First-principles data

With r2SCAN+rVV10, we obtain for K7Pt4(CN)16·6H2O [No. 2] a modulus of rigidity of 9.7 GPa, a Young's modulus of elasticity of 25.4 GPa, a Poisson's ratio of 0.32, a ρ of 3.01 g/cm³, a bulk modulus of 22.4 GPa and a universal anisotropy index (5G_V/G_R + K_V/K_R − 6) of 0.84.

With r²SCAN, we obtain for In5Te [No. 8] a formation energy per atom of -0.09 eV atom⁻¹.

Calculations on CaZn3Si [No. 74] with r²SCAN yield an elastic stiffness constant C44 of 40.8 GPa, an elastic stiffness constant C55 of 34.0 GPa and an elastic stiffness constant C66 of 34.2 GPa.

With HSE, we obtain for a statistically disordered mixed crystal of Ca0.75Sr0.25SiO3 [No. 2] a calculated energy band gap of 6.46 eV.

Calculations on neutral B_i in SnBiSe [No. 156] (24-atom cell, from the pure elements) with rVV10 yield a formation energy E_f of 2.69 eV.

With r2SCAN+rVV10, we obtain for Se89In11 glass (remark: a learned potential made the glass) a harmonic specific heat at 100 K of 0.222 J/g·K, a harmonic specific heat at 150 K of 0.258 J/g·K, a harmonic specific heat at 200 K of 0.274 J/g·K, a harmonic specific heat at 250 K of 0.283 J/g·K, a harmonic specific heat at 300 K of 0.288 J/g·K and a harmonic specific heat at 400 K of 0.294 J/g·K.

Calculations on Y5NiSb2 [No. 62] with r2SCAN+rVV10 yield a N(E_F) of 0.53 per eV per atom.

Calculations on FeF4 [No. 19] with r2SCAN+U yield an E_above_hull of 39 meV/atom and a ρ of 3.56 g/cm³.